DFT results

Zr-Fe-Au-In compound ZrFeAuIn (P4mm) | PBEsol (remark: another spin order may be lower) | magnetic moment: 1.25 μB/formula unit
Li3ScAt6 (C2/m) | r2SCAN+rVV10 | magnetic moment: 0.00 μB/formula unit
InAl₃O₆ (indium aluminum oxide) (C2/c) | HSE06 | magnetic moment: 0.00 μB/formula unit
shandite-type Co₃Sn₂S₂ | PBEsol (remark: doubtful: the smearing may have much effect on the result) | magnetic moment: 0.93 μB/formula unit
BaSr₂Cu₃O₆ (barium strontium copper oxide) (P4/mmm) | r2SCAN+U | magnetic moment: 0.37 μB/formula unit
Ba₂TiRuO₆ (barium titanium ruthenium oxide) (Fm-3m) | LDA | magnetic moment: 1.86 μB/formula unit
Th₂C₂As (C2/m) | r2SCAN | magnetic moment: 0.00 μB/formula unit
Fe-Ni-Pt compound Fe₄Ni₂Pt (I4₁/amd) | r2SCAN | magnetic moment: 13.41 μB/formula unit
Sn₂Nb₂O₇ (tin niobium oxide) (C2/m) | HSE06 | magnetic moment: 0.00 μB/formula unit
Mn-Fe-Sn compound MnFeSn₂ (P4/mmm) | PBEsol+SOC (remark: not the ground state) | magnetic moment: 3.76 μB/formula unit
Ca-Ni-Al compound Ca₂Ni₉Al₈ (R-3m) | r2SCAN | magnetic moment: 0.00 μB/formula unit
Mn3Fe4P (Im-3m) | r2SCAN | magnetic moment: 15.61 μB/formula unit
CdZn₃Te₄ (cadmium zinc telluride) (Pm) | HSEsol | magnetic moment: 0.00 μB/formula unit
rhombohedral CsGeBr3 (R3m) | HSE06+D3 | magnetic moment: 0.00 μB/formula unit
ZrNH (P-62m) | r2SCAN | magnetic moment: 0.00 μB/formula unit
LaCu3O4 (Pm-3n) | r2SCAN | magnetic moment: 0.00 μB/formula unit
MnSi2 (P4/mmm) | r2SCAN (remark: other calculations of this phase find no net moment) | magnetic moment: 0.76 μB/formula unit
Rb2CeO3 (C2/m) | HSE06 | magnetic moment: 0.00 μB/formula unit
Pt₄Au₅P (platinum gold phosphide) (Cmmm) | r2SCAN | magnetic moment: 0.00 μB/formula unit
Ni6Sn5 (C2/c) | r2SCAN | magnetic moment: 0.00 μB/formula unit
KFe₃OF₈ (P4/mmm) | r2SCAN+U | magnetic moment: 0.00 μB/formula unit
Rb₂RuBr₄F₂ (C2/m) | r2SCAN+rVV10 | magnetic moment: 0.00 μB/formula unit
Cs2WI6 (Fm-3m) | r2SCAN+U+rVV10 | magnetic moment: 0.00 μB/formula unit
Li-Pd compound Li₅Pd₄ (P-3m1) | r2SCAN | magnetic moment: 0.00 μB/formula unit